DFT results

| Crystal | Space group | Method | Result |
|---|---|---|---|
| GaAlNP | P3m1 | PBEsol | cell volume 60.11 Å³; number of formula units Z 1; volume per atom 15.03 Å³ |
| Pb4N2Se | Cmcm | r²SCAN | cell volume (28 atoms) 639.1 Å³ |
| CaSnTeO6 | P312 | r²SCAN | cell volume (Z = 1) 121.3 Å³ |
| lithium magnesium vanadium oxide (LiMgVO4) | Cmcm | LDA | cell volume (Z = 4) 287.3 Å³; volume per atom 10.26 Å³ |
| Li4Sn2H | Cmmm | r²SCAN | cell volume (Z = 2) 231.6 Å³ |
| Sc3Ag2Zn3 intermetallic | P-62m | HSE12s | cell volume (Z = 1) 157.1 Å³; volume per atom 19.63 Å³ |
| Sr2Sn4TeS5 | C2 | r²SCAN | cell volume 683.5 Å³; number of formula units Z 2 |
| In2Cu intermetallic | P-3m1 | PBEsol | cell volume (Z = 1) 60.04 Å³; volume per atom 20.01 Å³ |
| ilmenite-type magnesium metastannate | - | rigid-ion Morse (force field) | cell volume (hexagonal axes) 343.6 Å³; number of formula units Z 6; volume per atom 11.45 Å³ |
| barium antimonide (Ba2Sb) | I4/mmm | PET-MAD-S 1.6 (machine-learned potential) | cell volume (12 atoms) 513.7 Å³ |
| ZnHgSTe | P4/mmm | MACE-MPA-0 (machine-learned potential) | cell volume 95.32 Å³; number of formula units Z 1; volume per atom 23.83 Å³ |
| In2GaBP4 | Pmm2 | r²SCAN | cell volume 162.7 Å³; number of atoms in the cell 8 |